| formula | space group | case | method | remark | result |
|---|---|---|---|---|---|
| In0.625Ga0.375As/In0.8125Al0.1875As0.3125P0.6875 heterojunction, pseudomorphic on InP(001) | - | - | HSE06 + spin-orbit coupling | - | CBO (In0.8125Al0.1875As0.3125P0.6875 − In0.625Ga0.375As) 0.475 eV; VBO (In0.625Ga0.375As − In0.8125Al0.1875As0.3125P0.6875) 0.402 eV; calculated band gap of In0.625Ga0.375As 0.536 eV; calculated band gap of In0.8125Al0.1875As0.3125P0.6875 1.413 eV |
| cubic Zn3BeTe4 | P-43m | Al incorporated on the Be sublattice | r2SCAN+rVV10 with HSE06 band edges | - | zero-phonon line for hole capture in charge state -1 2.10 eV; reorganisation energy λ for hole capture by a centre of charge -1 0.55 eV; peak emission energy E_em for hole capture at charge -1 (if radiative) 1.55 eV; FWHM at room temperature of the luminescence from hole capture by a centre of charge -1 0.40 eV |
| monoclinic ordered ScBr0.5Cl1.5 | C2/m | - | r2SCAN+rVV10 | - | energy above the convex hull 31 meV per atom; energy of cohesion 4.44 eV per atom; crystallographic density D_x 3.23 g cm⁻³ |
| K5HF4 | C2/m | - | r2SCAN shifted to the HSE06 gap | - | n_∞ 1.44; high-frequency relative permittivity 2.07; refractive index at 589 nm 1.45; birefringence in the long-wavelength limit 0.001; Δn at 589 nm 0.001; reciprocal dispersive power 51 |
| calcium ferrite-type strontium indium oxide | - | +2.4% uniaxial strain along [001] | r²SCAN | - | wavenumber of the lowest-lying optical phonon at the Brillouin zone centre (negative if imaginary) 69.55 cm⁻¹; average high-frequency dielectric constant 4.200; static refractive index n(0) averaged over directions 2.050 |
| triclinic C22H25Br2NO2S2Ge | P-1 | - | RS-DDH | - | calculated direct gap E_g,dir 3.491 eV |
| trigonal Ba2MgH6 | P-3m1 | - | r2SCAN+D3(BJ) | - | median optical excitation energy 6.562 eV |
| monoclinic ZnSi3O7 | Cc | Ge incorporated on the Si sublattice (site 2 of 3), 1 in 12 | r²SCAN | - | lattice constant a 6.972 Å; unit cell dimension b 7.881 Å; c-axis lattice parameter 9.218 Å; ⟨d_NN⟩ (dopant site, 4-fold coordination) 1.737 Å; relative change in mean atomic volume 1.116 % |
| Fdd2 TiP2S6(110) on Pn-3m Ag2O(100) | - | - | r2SCAN+rVV10 with HSE06 band edges | - | VBO (TiP2S6 − Ag2O) -1.20 eV; CBO (TiP2S6 − Ag2O) 0.0912 eV |
| ScPSe3S | P-1 | - | r2SCAN+rVV10 | - | energy above the convex hull 5 meV per atom; energy of cohesion 4.07 eV per atom; crystallographic density D_x 3.86 g cm⁻³ |
| cubic NbVW2 | Fm-3m | - | OFR2 | - | volume per atom 15.4 A^3/atom |
| Ba2AlAsO6 | Fm-3m | - | HSE06 | - | crystallographic density D_x 6.721 g cm⁻³; average nearest-neighbour interatomic distance 2.065 Å; lattice constant a 7.758 Å; average of the 6 shortest interatomic distances from the As site 1.881 Å |
| V5W5Cr2 | C2/m | - | r²SCAN | - | second-order elastic constant C46 0.5 GPa |
| wolframite-type magnesium molybdate | - | (010) surface, 17.1 Å film | HSE06 | - | surface electron affinity 3.69 eV |
| aluminium nitride (AlN) | - | C incorporated on the N sublattice complexed with Li incorporated on the Al sublattice | HSE06 | C_N–Li_Al(+3) can rearrange into a lower defect; C_N–Li_Al can rearrange into a lower defect | E_b for C_N^{•} + Li_Al^{•} + h⁺ -> (C_N–Li_Al)^{•••} (isolated defects minus complex) 5.45 eV |
| tetragonal Sc2Sb | P4/nmm | (101) surface, 3.7 Å film | LDA | - | work function 2.58 eV |
| monoclinic Sr8MgZn2 | C2/m | - | r²SCAN | elastically unstable | crystallographic density D_x 2.98 g cm⁻³ |
| Mg2Cd2HgTe5 | R3m | - | GGA-PBEsol | - | wavenumber of the lowest-lying optical phonon at the Brillouin zone centre (negative if imaginary) 17.85 cm⁻¹ |
| Pb5Zr4TiO15 | Cm | Bi on Pb's site, site 2a at -0.0 0 0.41 | r2SCAN with HSE06 band edges | - | zero-phonon line for hole capture in charge state -3 3.12 eV; reorganisation energy λ for hole capture by a centre of charge -3 0.87 eV; avg. phonon energy (h⁺ capture at q = -3) 41 meV; classical barrier for nonradiative hole capture in charge state -3 1.47 eV; peak emission energy E_em for hole capture at charge -3 (if radiative) 2.26 eV; FWHM at room temperature of the luminescence from hole capture by a centre of charge -3 0.55 eV |
| triclinic C20H18N2O8 | P-1 | - | r2SCAN + spin-orbit coupling | - | spin-splitting energy ΔE (VB) 0.00 meV; valence-band spin-splitting constant 0.00 eV Å; SOC-induced conduction-band spin splitting 0.00 meV; CB spin-splitting coefficient α 0.00 eV Å |
| NdPt | Cmcm | - | r²SCAN | - | intrinsic resistivity at 300 K 15.0 micro-ohm cm |
| BaGaUO5 | C2/c | - | r2SCAN+U | - | electron mass parallel to the c-axis 1.6 m₀; electron effective mass along the b axis 12 m₀; electron effective mass m* parallel to the reciprocal axis a* 24 m₀ |
| orthorhombic SrNi2P4 | Fddd | (001) surface, terminated by half a plane of Sr, with 2 P beneath | r²SCAN | - | scalar surface stress ½ Tr f (positive if tensile) -1.3 N/m |
| orthorhombic Sr2VN3 | Cmcm | - | r²SCAN | - | ⟨V_Bader⟩(Sr) 18.6 Å^3; ⟨V_Bader⟩(V) 8.1 Å^3; ⟨V_Bader⟩(N) 18.6 Å^3 |
| monoclinic Al10Si2O19 | Pm | mobile electrons | HSE06 + spin-orbit coupling | - | S (600 K, doping 1e+18 cm⁻³) -516 μV K⁻¹; S (600 K, doping 1e+19 cm⁻³) -319 μV K⁻¹; S (600 K, doping 1e+20 cm⁻³) -134 μV K⁻¹ |
| monoclinic CeBr2Cl | P21/m | - | r2SCAN+U | - | opposite-spin valence band edge below the VBM 0.69 eV; fully spin-polarised energy range at the bottom of the conduction band 0.89 eV |
| monoclinic Zr2Ir2BiSb | Pm | - | r²SCAN | - | ⟨V_Bader⟩(Zr) 14.7 Å^3; ⟨V_Bader⟩(Ir) 25.4 Å^3; ⟨V_Bader⟩(Bi) 25.8 Å^3; ⟨V_Bader⟩(Sb) 24.1 Å^3 |
| tetragonal CdZnGe2P4 | I-4 | Al incorporated on the Zn sublattice, in the growth that favours it most | r2SCAN with HSE06 band edges | further charges may be stable | defect formation energy with E_F halfway between the VBM and CBM 0.23 eV |
| tetragonal zirconium fluoride | - | at 600 K | r²SCAN | - | lattice thermal conductivity 2.7 W/(m·K); monoisotopic lattice thermal conductivity 2.7 W/(m·K); lattice thermal conductivity at a crystallite size of 100 nm 2.5 W/(m·K); phonon thermal diffusivity 0.83 mm²/s; C_V 3.24 MJ/(m³ K); heat-capacity-weighted anharmonic phonon linewidth as a percentage of frequency 6.0 |
| hexagonal K6InTe4Cl | P63mc | - | HSE06 | doubtful: it includes the strain energy of another functional's geometry | formation energy from the elements -1.25 eV per atom |
| orthorhombic YAuOSe | Cmme | - | r²SCAN | - | calculated direct gap E_g^dir 0.88 eV; calculated E_g (with SOC) 0.67 eV |
| Y3Mg3RhCu2 | P-62m | - | r²SCAN | - | second-order elastic constant C11 89.6 GPa; second-order elastic constant C12 57.8 GPa; second-order elastic constant C13 58.5 GPa; second-order elastic constant C33 83.3 GPa; second-order elastic constant C44 25.6 GPa |